Calculated properties

r²SCAN, harmonic, at constant volume run on wolframite-type ScNbO₄ in P2/c finished: C_v (r2SCAN, harmonic, T = 298 K) = 111.6 J/(mol K)
r²SCAN, harmonic, at constant volume run on Ca₄ZnO₅ in R3̄m finished: C_v (r2SCAN, harmonic, T = 298 K) = 209 J/(mol K)
r²SCAN, harmonic, at constant volume run on AlAs₂O₆ in P6₃ finished: C_v (r2SCAN, harmonic, T = 298 K) = 154.8 J/(mol K)
r²SCAN, harmonic, at constant volume run on ScRu₂Ge₂ in I4/mmm, element: Sc finished: C_v (r2SCAN, harmonic, T = 298 K) = 115.5 J/(mol K)
r²SCAN, harmonic, at constant volume run on ilmenite-type ZnTiO₃ finished: C_v (r2SCAN, harmonic, T = 298 K) = 95.0 J/(mol K)
r²SCAN+rVV10, harmonic, at constant volume run on chalcopyrite MgSiAs2 in I-42d, element: Mg finished: C_v (r2SCAN, harmonic, T = 298 K) = 88.4 J/(mol K)
r²SCAN, harmonic, at constant volume run on Cd4Ge2O7(O3) in Imm2 finished: C_v (r2SCAN, harmonic, T = 298 K) = 307 J/(mol K)
r²SCAN, harmonic, at constant volume run on Zr₅Ga₂C₃ in R3̄m, element: Ga finished: C_v (r2SCAN, harmonic, T = 298 K) = 207 J/(mol K)
r²SCAN+rVV10, harmonic, at constant volume run on Sc4SbTe3 in I4/mmm finished: C_v (r2SCAN, harmonic, T = 298 K) = 191.2 J/(mol K)
r²SCAN, harmonic, at constant volume run on Hf₁₉C₁₂Te₅ in P6̄2m finished: C_v (r2SCAN, harmonic, T = 298 K) = 745 J/(mol K)
r²SCAN, harmonic, at constant volume run on Zr3NbC4 in R-3m finished: C_v (r2SCAN, harmonic, T = 298 K) = 149.6 J/(mol K)
r²SCAN, harmonic, at constant volume run on Sc₂TcGe₂ in P4/mbm, element: Tc, at: Z finished: C_v (r2SCAN, harmonic, T = 298 K) = 115.0 J/(mol K)
r²SCAN+rVV10, harmonic, at constant volume run on Ca₄YScN₄ in P3̄m1, at: M finished: C_v (r2SCAN, harmonic, T = 298 K) = 210 J/(mol K)
r²SCAN+rVV10, harmonic, at constant volume run on NaInTe2 in I4/mcm finished: C_v (r2SCAN, harmonic, T = 298 K) = 97.6 J/(mol K)
r²SCAN+rVV10, harmonic, at constant volume run on GeS in Cmcm finished: C_v (r2SCAN, harmonic, T = 298 K) = 44.4 J/(mol K) [measured: GeS (Pnma): heat capacity 11.424 cal/(mol K) (298 K)]
r²SCAN, harmonic, at constant volume run on HfZr₇ in Immm finished: C_v (r2SCAN, harmonic, T = 298 K) = 192.8 J/(mol K)